According to DD-RSH-CAM, a missing Te atom (VTe) in orthorhombic Ba2Ge2Te5 (Pna2_1) (on the 4a site, fractional coordinates 0.08, 0.7, 0.55) (remark: further charges may be stable; From another starting structure this defect rearranged the whole cell, so a lower form exists, its energies are upper limits, and its levels may be wrong) has a transition level above valence band (+2/0) of 0.56 eV and a transition level below conduction band (+2/0) of 0.93 eV. At the r²SCAN+rVV10 with HSE06 band edges level, Ni on the Al site (NiAl) in triclinic potassium aluminum phosphide (K3AlP2) (P-1) (Wyck. 2i, x/a = 0.35, y/b = 0.22, z/c = 0.57) (remark: further charges may be stable) shows a zero phonon line (electron capture at charge 0) of 0.91 eV, a relaxation energy (electron capture at charge 0) of 0.40 eV, a mean phonon energy (electron capture at charge 0) of 32 meV, a lower bound on the Huang Rhys factor (electron capture at charge 0) of 12.7, a classical barrier to nonradiative capture (electron capture at charge 0) of 0.16 eV and an emission peak if radiative (electron capture at charge 0) of 0.51 eV. At the r²SCAN level, orthorhombic Sc2CoPdGa4 intermetallic (Amm2) shows an elastic constant (C44) of 29.7 GPa, an elastic constant (C55) of 70.6 GPa and an elastic constant (C66) of 90.3 GPa. At the r²SCAN level, orthorhombic Y3Ag4Sn4 intermetallic (Immm) shows an electrons per atom (filled shells, Y 4d) of 2.1, a band centre from the Fermi level (filled shells, Y 4d) of -2.20 eV, an electrons per atom (filled shells, Ag 4d) of 9.8, a band centre from the Fermi level (filled shells, Ag 4d) of -5.37 eV, an electrons per atom (filled shells, Sn 5s) of 1.4 and a band centre from the Fermi level (filled shells, Sn 5s) of -7.90 eV. According to r²SCAN+U, BeMn2TeF4 (P-4) has an energy of formation of -2.46 eV/atom. At the r²SCAN level, tetragonal Be2SnSiP4 (I-4) shows a field gradient Vzz (Sn) of -0.78 ×10²¹ V/m², a field gradient's asymmetry (Sn) of 0.00, a field gradient Vzz (Si) of 0.53 ×10²¹ V/m², a field gradient's asymmetry (Si) of 0.00, a field gradient Vzz (P) of -7.24 ×10²¹ V/m² and a field gradient's asymmetry (P) of 0.68. At the r²SCAN+rVV10 with HSE06 band edges level, the I4/mmm VNi3(001)/P4/nmm Ba2OTe(001) interface (remark: this method failed a lab check: a barrier's change between two metals on one substrate) shows an electron barrier of 0.21 eV and a hole barrier of 2.21 eV. According to vdW-DF3-opt2, trigonal Bi4GeTe7 (P-3m1) has a calculated band gap of 0.38 eV. Measurements on it find a band gap of 0.22 eV (0 K).